1. zirconium tantalum carbide Zr2TaC2 (space group No. 164): PBEsol with the coupling to phonons Sommerfeld coefficient 7.45 mJ/(mol K²)
2. SiO2 (101) (I-42d)/TeO2 (101) heterointerface: r²SCAN+rVV10 with HSE06 band edges VBM of SiO2 relative to TeO2 -2.28 eV, CBM of SiO2 relative to TeO2 1.42 eV
3. thallium copper protactinium selenide TlCuPaSe3 (space group No. 63): r²SCAN+rVV10 Tl 6s orbital occupancy per atom 1.9, VBM-referenced center of mass of the occupied Tl 6s partial DOS -5.48 eV, Tl 6p orbital occupancy per atom 0.9, Cu 3d orbital occupancy per atom 9.7, VBM-referenced center of mass of the occupied Cu 3d partial DOS -2.84 eV, Pa 6d orbital occupancy per atom 2.5
4. rhodium rhenium arsenide Rh3ReAs4 (space group No. 6): MACE-MPA-0 (machine-learned potential) (remark: without LO-TO splitting) top zone-centre optical mode 235 cm^-1
5. barium arsenide BaAs2 (space group No. 7), (011) face, As termination above Ba, from the bulk band edges: r²SCAN+rVV10 VBM depth below vacuum 3.79 eV
6. lanthanum iron tin oxide La2FeSnO6 (space group No. 148), (11-20) face, film thickness 11.6 Å: HSEsol (remark: not the ground state) largest single-site spin moment (m_max) 4.108 Bohr magnetons
7. PdCu3 intermetallic (space group No. 139): r2SCAN reflectance (λ = 450 nm) 55 %, reflectance (λ = 550 nm) 61 %, reflectance (λ = 633 nm) 65 %, reflectance (λ = 650 nm) 66 %
8. nickel bismuth oxide NiBiO4 (space group No. 109): MACE-MPA-0 (machine-learned potential) C44 45.97 GPa, Poisson's ratio (Voigt–Reuss–Hill average) 0.297, longitudinal wave speed cL in a polycrystal 4.754 km/s, polycrystalline transverse sound velocity 2.557 km/s, Debye temperature ΘD from the average sound velocity 366.7 K